Calculated properties

Within HSE, BaPd2Zn (Pmmn) (remark: doubtful) is found to have a density of states within about 0.2 eV of the Fermi level of 0.298 states/eV per atom.
Within optB88-vdW, silver(II) fluoride (AgF₂) (Cmce) (+1.5% biaxial strain in the (010) plane) is found to have a density of states within about 0.2 eV of the Fermi level of 0.552 states/eV per atom.
Within BEEF-vdW, AsCdSbSn (R3m) (on the lattice of ZnSnAsSb) is found to have a density of states within about 0.2 eV of the Fermi level of 0.075 states/eV per atom.
Within r2SCAN+rVV10, a sheet of RuI3 (R-3) (5 layers) is found to have a density of states within about 0.2 eV of the Fermi level of 1.102 states/eV per atom.
Ti2N2Te (P-3m1) was studied in r²SCAN, where its density of states within about 0.2 eV of the Fermi level equals 0.290 states/eV per atom, its shear modulus (Hill average) equals 62.89 GPa, its Young's modulus (Hill average) equals 162.2 GPa, its elastic constant C11 equals 242.5 GPa, its elastic constant C12 equals 141.1 GPa and its elastic constant C13 equals 62.54 GPa.
FePt2Ni (P4/mmm) (+1% biaxial strain in the (001) plane, other dimensions held) was studied in r²SCAN, where its density of states within about 0.2 eV of the Fermi level equals 0.584 states/eV per atom, its mean Fermi velocity equals 4.294 10⁵ m/s, its spin polarisation near the Fermi level equals -53.59 %, its largest spin moment on one atom equals 3.517 μB, its energy relative to the unstrained cell equals 4.229 meV/atom and its mean in-plane stress, positive in tension equals 4.890 GPa.
the (112̄0) AsBa₂Pt₆Si surface (R3̄m) (10.0 Å film) was studied in HSE, where its density of states within about 0.2 eV of the Fermi level equals 0.264 states/eV per atom.
Within MVS, Ag₂Pt₃ (R3̄m) is found to have a density of states within about 0.2 eV of the Fermi level of 0.706 states/eV per atom.
Within r²SCAN, Cd₂MgPd₅ (I4/mmm) is found to have a density of states within about 0.2 eV of the Fermi level of 0.218 states/eV per atom, a shear modulus (Hill average) of 40.08 GPa, a Young's modulus (Hill average) of 109.4 GPa, an elastic constant C11 of 198.1 GPa, an elastic constant C12 of 74.89 GPa and an elastic constant C13 of 130.1 GPa.
Within r²SCAN, FeNi₆W (P4/mmm) (at 5 GPa) is found to have a density of states within about 0.2 eV of the Fermi level of 0.883 states/eV per atom, a spin polarisation near the Fermi level of -8.23 % and a largest spin moment on one atom of 3.253 μB.
Within LDA, Ga₄IrPtSr₂ (Amm2) (-0.75% biaxial strain in the (001) plane) is found to have a density of states within about 0.2 eV of the Fermi level of 0.457 states/eV per atom.
Within r²SCAN, HfMo2C3 (P-3m1) is found to have a density of states within about 0.2 eV of the Fermi level of 0.508 states/eV per atom, a Drude plasma energy (mean over directions) of 4.779 eV, a Drude plasma energy (in the basal plane) of 5.031 eV, a Drude plasma energy (along c) of 4.231 eV, a resistivity times mean free path, ρλ (mean over directions) of 9.682 10⁻¹⁶ Ω m² and a resistivity times mean free path, ρλ (in the basal plane) of 8.937 10⁻¹⁶ Ω m².
Within LDA, HfNb₄ (C2/m) is found to have a density of states within about 0.2 eV of the Fermi level of 1.470 states/eV per atom.
Within HSE, Cu₂HfLa (P4/mmm) (on the lattice of LaHfRh2) is found to have a density of states within about 0.2 eV of the Fermi level of 0.793 states/eV per atom and a mean Fermi velocity of 4.734 10⁵ m/s.
Mo₂Ni₇ (C2/m) was studied in MGGAC, where its density of states within about 0.2 eV of the Fermi level equals 0.874 states/eV per atom.
AsGeV (I4mm) (on the lattice of NbGeAs) was studied in TM, where its density of states within about 0.2 eV of the Fermi level equals 0.645 states/eV per atom and its mean Fermi velocity equals 3.254 10⁵ m/s.